Calculated properties

Pt2VZrSe8 (space group #10) by PBEsol+DMFT → largest lasting moment of a d shell in the paramagnet 1.315 μB, largest instantaneous moment of a d shell 2.111 μB, mass enhancement of the quasiparticles 2.292
Al6W5Ru (space group Immm) by PBEsol+DMFT → largest lasting moment of a d shell in the paramagnet 0.086 μB, largest instantaneous moment of a d shell 1.398 μB, mass enhancement of the quasiparticles 1.028
CuIrBa2O6 (space group #87) by PBEsol+DMFT → largest lasting moment of a d shell in the paramagnet 0.838 μB, largest instantaneous moment of a d shell 0.959 μB
NiZr2Si (space group #51) by PBEsol+DMFT → largest lasting moment of a d shell in the paramagnet 0.058 μB, largest instantaneous moment of a d shell 1.038 μB, mass enhancement of the quasiparticles 1.071
Ir4Ru5 (space group #139), (100)-oriented surface, 8.0 Å film by PBEsol+DMFT → largest lasting moment of a d shell in the paramagnet 0.327 μB, largest instantaneous moment of a d shell 1.651 μB, mass enhancement of the quasiparticles 1.187
AlRh2Mn (space group #225) by PBEsol+DMFT → largest lasting moment of a d shell in the paramagnet 3.840 μB, largest instantaneous moment of a d shell 3.966 μB
NiSc5 (space group #12), at 4 GPa by PBEsol+DMFT → largest lasting moment of a d shell in the paramagnet 0.072 μB, largest instantaneous moment of a d shell 1.022 μB, mass enhancement of the quasiparticles 1.030
Mg2V3HfC2 (space group #156) by PBEsol+DMFT → largest lasting moment of a d shell in the paramagnet 0.273 μB, largest instantaneous moment of a d shell 1.853 μB, mass enhancement of the quasiparticles 1.208
V3NbTe8 (space group #166), two-dimensional (2D) nanosheet, 1 layer by PBEsol+DMFT → largest lasting moment of a d shell in the paramagnet 1.185 μB, largest instantaneous moment of a d shell 2.189 μB, mass enhancement of the quasiparticles 2.053
3R-molybdenum disulfide (space group #160), Rh_Mo, 7.69% Rh by PBEsol+DMFT → largest lasting moment of a d shell in the paramagnet 0.235 μB, largest instantaneous moment of a d shell 1.745 μB
Ni2CoW (space group #139) by PBEsol+DMFT → largest lasting moment of a d shell in the paramagnet 0.149 μB, largest instantaneous moment of a d shell 1.442 μB, mass enhancement of the quasiparticles 1.270
Ru5Sc6Ge (space group #71), (001)-oriented surface, 6.7 Å film by PBEsol+DMFT → largest lasting moment of a d shell in the paramagnet 0.199 μB, largest instantaneous moment of a d shell 1.478 μB, mass enhancement of the quasiparticles 1.141
ZrNiGeAs (space group #129) by PBEsol+DMFT → largest lasting moment of a d shell in the paramagnet 0.145 μB, largest instantaneous moment of a d shell 0.982 μB, mass enhancement of the quasiparticles 1.263
Ni7Pt5 (space group #12), (001)-oriented surface, 11.0 Å film by PBEsol+DMFT → largest lasting moment of a d shell in the paramagnet 0.820 μB, largest instantaneous moment of a d shell 1.060 μB
Sn4AuNi (space group #123) by PBEsol+DMFT → largest lasting moment of a d shell in the paramagnet 0.039 μB, largest instantaneous moment of a d shell 0.953 μB, mass enhancement of the quasiparticles 1.073
LuFeNS (space group P4/mmm) by PBEsol+DMFT (remark: not the ground state) → largest lasting moment of a d shell in the paramagnet 3.713 μB, largest instantaneous moment of a d shell 3.758 μB
PtCo2PdGe2 (space group #38), at 3 GPa by PBEsol+DMFT → largest lasting moment of a d shell in the paramagnet 0.711 μB, largest instantaneous moment of a d shell 1.526 μB, mass enhancement of the quasiparticles 2.311
Pt2Si (space group P31m), V substituting for Pt (4-fold site), 1 in 18 by PBEsol+DMFT → largest lasting moment of a d shell in the paramagnet 1.968 μB, largest instantaneous moment of a d shell 2.516 μB
Hf2VTiN4 (space group Pmm2), on the lattice of Hf2ZrTiN4 by PBEsol+DMFT → largest lasting moment of a d shell in the paramagnet 1.995 μB, largest instantaneous moment of a d shell 2.455 μB
VRu2Si (space group P4/mmm) by PBEsol+DMFT → largest lasting moment of a d shell in the paramagnet 0.501 μB, largest instantaneous moment of a d shell 1.855 μB
C14 Co2Ta, +4.5% uniaxial strain along [11-20], other dimensions held by PBEsol+DMFT → largest lasting moment of a d shell in the paramagnet 0.352 μB, largest instantaneous moment of a d shell 1.514 μB, mass enhancement of the quasiparticles 1.419
C54 titanium disilicide (space group #70), +1% biaxial strain in the (010) plane by PBEsol+DMFT → largest lasting moment of a d shell in the paramagnet 0.047 μB, largest instantaneous moment of a d shell 1.637 μB, mass enhancement of the quasiparticles 1.099
CoMnCaP2 (space group #119) by PBEsol+DMFT → largest lasting moment of a d shell in the paramagnet 0.317 μB, largest instantaneous moment of a d shell 1.900 μB, mass enhancement of the quasiparticles 1.306
MoWGe2Si2 (space group #38) by PBEsol+DMFT → largest lasting moment of a d shell in the paramagnet 0.035 μB, largest instantaneous moment of a d shell 1.685 μB, mass enhancement of the quasiparticles 1.033
RuPt2AgAl2 (space group P-4m2) by PBEsol+DMFT → largest lasting moment of a d shell in the paramagnet 0.562 μB, largest instantaneous moment of a d shell 1.699 μB, mass enhancement of the quasiparticles 1.380
PdRb2O2 (space group #71) by PBEsol+DMFT → largest lasting moment of a d shell in the paramagnet 0.013 μB, largest instantaneous moment of a d shell 0.833 μB
CrTi4N4 (space group #87), +1.2% biaxial strain in the (001) plane by PBEsol+DMFT → largest lasting moment of a d shell in the paramagnet 1.278 μB, largest instantaneous moment of a d shell 2.319 μB, mass enhancement of the quasiparticles 1.890
cobalt titanate (space group #62), on the lattice of MnTiO3 by PBEsol+DMFT → largest lasting moment of a d shell in the paramagnet 2.876 μB, largest instantaneous moment of a d shell 2.900 μB
chromium gallium carbide MAX phase (space group #194), Au_Ga, 1 in 8 by PBEsol+DMFT → largest lasting moment of a d shell in the paramagnet 0.344 μB, largest instantaneous moment of a d shell 1.949 μB
spinel manganese ferrite, Ru_Fe, 1 in 8 by PBEsol+DMFT → largest lasting moment of a d shell in the paramagnet 4.807 μB, largest instantaneous moment of a d shell 4.826 μB
Ru2PbO6 (space group #162) by PBEsol+DMFT → largest lasting moment of a d shell in the paramagnet 0.773 μB, largest instantaneous moment of a d shell 1.829 μB, mass enhancement of the quasiparticles 1.855
Co2La2Mg (space group #65), +2.4% uniaxial strain along [001], other dimensions held by PBEsol+DMFT → largest lasting moment of a d shell in the paramagnet 0.395 μB, largest instantaneous moment of a d shell 1.486 μB, mass enhancement of the quasiparticles 1.447